DFT results

NiMn4Li4As4 (Cm) was studied in DFT (r2SCAN), where its maximum local moment m_max equals 3.96 μ_B, its net magnetization equals 0.00 T and its FM stabilisation energy against the most favourable competing order equals -202.4 meV per magnetic atom.
Within DFT (PBE), PbZrCo2 (Fm-3m) is found to have a maximum local moment m_max of 1.11 μ_B, a net magnetization of 0.36 T, an absolute DOS spin polarization at EF of 97 % and a FM stabilisation energy against the most favourable competing order of 78 meV per magnetic atom.